Q: What does r2SCAN+rVV10 give for NdAgSb2 (P4/nmm)?
A: The net transport spin polarization along the majority-spin direction is 0.0 %, the rms Fermi velocity is 9.00 10⁵ m/s, the minimum plasma energy ħω_p over all directions is 1.73 eV, the product of bulk resistivity and electron mean free path is 24.0 10⁻¹⁶ Ω m², the resistivity × electron MFP, best axis is 17.3 10⁻¹⁶ Ω m² and the ρλ along the worst axis is 102.0 10⁻¹⁶ Ω m².

Task: estimate the PBE0 result for zinc blende cadmium(II) sulfide (F-43m) ((111) in-plane biaxial strain of +2%).
Answer: calculated lowest direct bandgap 2.700 eV
Experimentally, unstrained CdS (cubic, F-43m) has a band gap of 2.5 eV (298 K).